## WRe3Te8 (Imm2)
DFT (LDA) results
unit cell volume (Z = 2): 586.1 Å³

## RhIrIn2 (Pmmm)
DFT-r2SCAN results
conventional cell volume: 66.40 Å³
number of atoms in the cell: 4
volume per atom: 16.60 Å³

## CaPdCuGe2 (I-4m2)
LAK results
volume of the unit cell (10 atoms): 188.8 Å³

## K6InAs3 (P2_1/m)
PET-OMat-S (machine-learned potential) results
unit cell volume (20 atoms): 694.6 Å³

## Zn7S2Se5 (R3m)
SevenNet-l3i5 (machine-learned potential) results
conventional cell volume (hexagonal axes, 42 atoms): 951.5 Å³

## Hf3TaO (R-3m)
SevenNet-l3i5 (machine-learned potential) results
cell volume V (hexagonal axes): 259.6 Å³
number of formula units Z: 3

## Ba2Y2AgAuSe2Te4 (Amm2)
vdW-DF3-opt1 results
conventional cell volume (24 atoms): 699.5 Å³

## CoRh2Zn (Fm-3m)
OFR2 results
unit cell volume: 207.7 Å³
number of formula units Z: 4

## Gd3Ni4Si2P2 (Immm)
PBE+U results
unit cell volume (Z = 2): 361.5 Å³

## La3PdAl3Si2 (P-62m)
DFT (LDA) results
unit cell volume: 189.3 Å³
number of formula units Z: 1

## HfTa2C2 (Immm)
HISS+SOC results
cell volume (Z = 2): 135.0 Å³

## TaTcIrAl (P4/nmm)
PET-MAD-S 1.6 (machine-learned potential) results
cell volume (Z = 2): 119.4 Å³

## PaSnI6 (C2/m)
r²SCAN+rVV10 results
cell volume V: 702.6 Å³
number of formula units Z: 2

## hexavanadium tridecaoxide (V6O13) (C2/m)
revPBE+D3 results
cell volume: 435.9 Å³
number of formula units Z: 2

## magnesium titanate (MgTiO3) (Cmcm)
rigid-ion Morse (force field) results
unit-cell volume: 201.5 Å³
number of atoms in the cell: 20

## Fe2Co3Pd4 (C2/m)
PET-OMat-S (machine-learned potential) results
unit cell volume: 239.3 Å³
number of atoms in the cell: 18

## ZrAgAu4 (F-43m)
DFT-PBEsol results
cell volume V (Z = 4): 438.5 Å³

## Hg2Be4S3Se3 (P3m1)
DFT-r2SCAN results
volume of the conventional unit cell: 231.7 Å³
number of atoms in the cell: 12

## YIn5O9 (Cm)
SevenNet-0+D3(BJ) (machine-learned potential) results
volume of the unit cell (Z = 2): 383.8 Å³
volume per atom: 12.79 Å³

## TaNb2WSe8 (P-6m2)
r²SCAN+rVV10 results
conventional cell volume: 264.2 Å³
number of formula units Z: 1
volume per atom: 22.01 Å³

## TaNbMo4 (F-43m)
SevenNet-0 (machine-learned potential) results
volume of the unit cell (24 atoms): 416.6 Å³
volume per atom: 17.36 Å³

## PbTiI6 (C2/c)
r²SCAN+rVV10 results
unit cell volume (Z = 4): 1244 Å³

## Au2Ag2In (C2/m)
rMS-RPBEl results
cell volume (Z = 2): 179.4 Å³

## CrTiTe4 (C2/m)
DFT-r2SCAN results
unit cell volume (12 atoms): 335.4 Å³

## SnSi3 (P3m1)
DFT-PBE results
conventional cell volume: 95.83 Å³
number of atoms in the cell: 4

## Mn12Si3Ge (Pm-3m)
DFT-r2SCAN results
remark: doubtful
conventional cell volume (16 atoms): 197.5 Å³
volume per atom: 12.34 Å³

## rock-salt GeSe (Fm-3m)
DFT-PBE results
conventional cell volume (8 atoms): 180.5 Å³

## ReNiP (Pnma)
DFT-PBE results
unit cell volume: 146.5 Å³
number of formula units Z: 4

## tetragonal LaPt2Ge2
PET-OMAD-S (machine-learned potential) results
conventional cell volume (10 atoms): 190.5 Å³

## Li4Sm3Sn4 (Immm)
DFT-r2SCAN results
unit cell volume: 510.6 Å³
number of formula units Z: 2

## NiMoO3 (Cmcm)
r²SCAN+U results
unit-cell volume: 205.4 Å³
number of atoms in the cell: 20

## Ti8MoC6Sb2 (Pc)
DFT-r2SCAN results
unit cell volume: 459.0 Å³
number of atoms in the cell: 34